alpha-MnS in Fm-3m
functional: r²SCAN
remark: in its own antiferromagnetic order
total magnetic moment per formula unit: 0.00 μB

GeLiP in R-3m
functional: rev-vdW-DF2
total magnetic moment per formula unit: 0.00 μB

CdCoAl4O8 in F-43m
functional: r2SCAN+rVV10
remark: another spin order may be lower
total magnetic moment per formula unit: 3.00 μB

BaHo2PdO5 in P4/mbm
functional: r²SCAN
remark: 4f moments left out
total magnetic moment per formula unit: 0.00 μB